At the r²SCAN+rVV10 shifted to the HSE06 gap level, C$_{8}$H$_{13}$ClN$_{2}$O$_{4}$Pd (space group P2$_{1}$/m, #11) shows an onset of direct absorption at 1 per μm of 5.42 eV, a calculated onset above band gap of 0.00 eV, an onset of direct absorption at 10 per μm of 5.88 eV, a direct absorption at 589 nm of 0.00 per μm and an efficiency of an ideal solar cell 0.5 μm thick by direct absorption of 0.0 %.
At the r²SCAN with spin–orbit coupling level, Sr2GeTe2S2 (space group P21/m) (remark: The undoped crystal's own electrons and holes change the coefficient by 10 μV/K or more up to 10¹⁸ per cm³ at 600 K and up to 10¹⁹ at 900 K, and the second set's often at heavier doping and lower temperature too. Those values hang on the gap, and on giving electrons and holes the same relaxation time. r2SCAN usually makes a gap too narrow. HSE06 gives these bands a gap of 0.99 eV) shows a undoped Seebeck coefficient (third, 300 K) of 283 μV/K, a undoped Seebeck coefficient (third, 600 K) of 142 μV/K and a undoped Seebeck coefficient (third, 900 K) of 94 μV/K.
According to r²SCAN+U, RbCoF4 (space group P-1) has a mean Bader basin volume (Rb) of 26.0 Å³, a mean Bader basin volume (Co) of 7.3 Å³ and a mean Bader basin volume (F) of 15.1 Å³.
At the r²SCAN with spin–orbit coupling level, free holes in LaBiS$_{3}$ (space group P2$_{1}$/m, #11) (remark: The undoped crystal's own electrons and holes change the coefficient by 10 μV/K or more up to 10¹⁸ per cm³ at 900 K, and the second set's often at heavier doping and lower temperature too. Those values hang on the gap, and on giving electrons and holes the same relaxation time. r2SCAN usually makes a gap too narrow. HSE06 gives these bands a gap of 1.32 eV) shows a highest power factor over relaxation time (300 K) of 10 ×10¹⁰ W/(m K² s), a highest power factor over relaxation time (600 K) of 18 ×10¹⁰ W/(m K² s) and a highest power factor over relaxation time (900 K) of 23 ×10¹⁰ W/(m K² s).
At the HSE06 hybrid DFT level, the (010) face of In$_{2}$B$_{2}$As$_{3}$Sb (space group Cm, #8) (thickness t = 3.7 Å) shows a surface ionization energy of 5.3 eV.
At the r2SCAN meta-GGA level, C$_{2}$H$_{6}$KN$_{4}$O$_{4}$P (space group Fdd2, #43) shows a powder d of 0.83 pm/V, a largest d with pump and harmonic polarised alike of 1.22 pm/V and a Miller ratio of 0.220 pm/V.
At the r2SCAN meta-GGA level, Zr$_{2}$NbIn (space group P4/mmm, #123) shows an interband ε2 (3 eV) of 15 and an interband ε2 (5 eV) of 6.3.
At the r²SCAN+rVV10 level, NaSrTbCl$_{6}$ (space group P-31c, #163) shows an electron mass (in the ab plane) of 1.7 m_e and an electron mass (along c) of 3.0 m_e.
According to r2SCAN meta-GGA, Hf3Ni2IrGa3 (space group P-62m) has a mean interband ε2 from 800 to 2500 nm of 22.
At the DFT (PBEsol) level, Ba$_{2}$RuInO$_{6}$ (space group Fm-3m, #225) (biaxially strained by +0.5% in the (111) plane) (remark: not the ground state) shows a lowest optical phonon at the zone centre (negative if imaginary) of -53.61 cm⁻¹.
According to r²SCAN+U, Rb2CdNiF6 (space group Fm-3m) has a magnetic moment of 0.0 μB/atom.
According to r2SCAN meta-GGA, Ta$_{2}$CrMn (space group Fm-3m, #225) has a states at the Fermi level of 0.58 per eV per atom.